First-principles data

According to DFT-r2SCAN, PbO (P213) has a net magnetization of 0.00 μB per atom. At the DFT-r2SCAN level, YMg2Cr3S8 (R-3m, No. 166) shows a highest magnetic moment on any atom of 2.80 Bohr magnetons, a μ_0M_s of 0.00 T and an energy change from FM to the most stable non-FM ordering of -2 meV per magnetic atom. According to DFT-r2SCAN, CrWMoO6 (P312) has a density of 7.53 g cm⁻³, a formation energy with respect to competing phases of 77 meV atom⁻¹ and an energy of cohesion of 5.98 eV/atom. According to RPBE, Yb2Cu2In(201) surface (P4/mbm, No. 127) has a RPBE adsorption energy of C of 3.10 eV. According to DFT-r2SCAN, Tm2CO (Fd-3m, No. 227) has a density of 10.59 g cm⁻³ and a density of states at the Fermi level of 0.019 per eV per atom. According to PET-MAD-S 1.6 (machine-learned potential), Ta3NbC2 (P3m1) has a min. optical phonon freq. at Γ (imag. as negative) of 51.82 cm-1. At the DFT-r2SCAN level, AlTi (P63/mmc, No. 194) shows a mean atomic volume of 16.6 Å^3/atom. Measurements on ZrOsP (P-62m) find a band gap of 0 eV (C22 (Fe2P type), a metal, no gap). According to DFT-r2SCAN, ZrOsP (P-62m, No. 189) has a calculated band gap Eg of 0.00 eV. At the WC level, KYS2 (R-3m, No. 166) (remark: without LO-TO splitting) shows a top zone-centre optical mode of 272 cm-1. According to r2SCAN+rVV10, CsNb3Bi2Sb3 (P63/mmc, No. 194) has a density of 7.36 g cm⁻³, an energy of cohesion of 4.17 eV/atom and a density of states at the Fermi level of 0.509 per eV per atom. At the PBEsol+DMFT at 600 K level, MnBO3 (R-3) (double counting: following, kelvin: 600) shows a magnetic-ion character at the poorer band edge in DMFT, set to 0 if gapless or if a wide band determines the gap of 29 %. According to DD-r2SCANH with spin-orbit coupling, NaSrLaF6 (P3) has a calculated band gap Eg of 12.60 eV. According to DFT-r2SCAN, CsCu3Se2 (P-3m1) (remark: without LO-TO splitting) has a top zone-centre optical mode of 335 cm-1. As measured, unstrained ZnS0.5Te0.5 (alloy) has a band gap of 2.36 eV. At the LAK level, ordered ZnS0.5Te0.5 (P-4m2, No. 115) (+3% equibiaxial strain in (001), other strain components zero) shows a calculated band gap Eg of 1.49 eV. At the DFT-r2SCAN level, ordered Na0.5Li1.5ZnCl4 (P21/m, No. 11) shows a clamped-ion permittivity ε∞ computed with the r2SCAN functional of 2.78. At the GW (G₀W₀@r2SCAN) level, Mg2B24C (P-4n2, No. 118) shows a calculated band gap Eg of 3.59 eV.